DFT results

Formula & Symmetry & Functional & Result \\
\hline
rhombohedral Mg$_{2}$Sn$_{2}$As$_{3}$ & R3m & PBE & unit cell volume (hexagonal axes) 503.8 Å³; number of atoms in the cell 21 \\
hexagonal TaW$_{3}$S$_{8}$ & P-6m2 & rev-vdW-DF2 & unit cell volume 219.5 Å³; number of formula units Z 1 \\
FeBiO4 & Cmmm & PET-OMat-S (machine-learned potential) & unit cell volume 151.9 Å³; number of atoms in the cell 12 \\
orthorhombic CSi$_{4}$ & Imm2 & GFN1-xTB (tight binding) & unit cell volume (20 atoms) 339.7 Å³ \\
triclinic Li$_{6}$Sn$_{2}$O$_{7}$ & P-1 & r2SCAN & unit cell volume 153.3 Å³; number of formula units Z 1 \\
cubic HfTiV$_{4}$ & F-43m & r2SCAN & unit cell volume 371.7 Å³; number of atoms in the cell 24 \\
cubic AlAg & Pm-3m & PET-OMAD-S (machine-learned potential) & unit cell volume (2 atoms) 32.22 Å³ \\
trigonal Tl$_{2}$ZrF$_{6}$ & P-3m1 & AM05 & unit cell volume 161.1 Å³; number of atoms in the cell 9 \\
orthorhombic CaBi$_{2}$ & Cmcm & LDA & unit cell volume 350.1 Å³; number of formula units Z 4 \\
tetragonal NaBaP & P4/nmm & PBEsol & unit cell volume 165.6 Å³; number of formula units Z 2 \\
hexagonal NbMoN$_{2}$ & P-6m2 & PBE & unit cell volume (4 atoms) 41.78 Å³ \\
tetragonal CoAuSn$_{4}$ & P4/mmm & LDA & unit cell volume (Z = 1) 126.9 Å³ \\
orthorhombic CsCaI$_{3}$ & Pnma & r2SCAN+rVV10 & unit cell volume (Z = 4) 891.4 Å³; volume per atom 44.57 Å³ \\
orthorhombic LuY$_{2}$Ni$_{2}$ & Pnnm & PBE & unit cell volume (20 atoms) 440.6 Å³; volume per atom 22.03 Å³ \\
C8H20N2O9 & C2/c & r2SCAN+rVV10 & unit cell volume 1359 Å³; number of formula units Z 4; volume per atom 8.710 Å³ \\
tetragonal HfZrSi & P4/nmm & PBEsol & unit cell volume (6 atoms) 111.9 Å³; volume per atom 18.64 Å³ \\